Simulation summary

Compound  Space group  Functional  Remark  Lower wavelength bound of a waveguide's anomalous-dispersion regime [nm]
ordered Ta₀.₅Nb₀.₅O₂  C2/m  MPB, on r²SCAN with the gap of HSE06  the shortest wavelength that was tried  1643